DFT results

r2SCAN+U predicts that AgCoF4 (P21/c) has a net magnetic moment μ of 0.00 μB per atom.
DFT (r2SCAN) gives Mg4VPd15 (P4/mmm) an elastic constant C11 of 184 GPa, an elastic constant C12 of 137 GPa, an elastic constant C13 of 132 GPa, an elastic constant C33 of 185 GPa, an elastic constant C44 of 73.0 GPa and an elastic constant C66 of 78.0 GPa.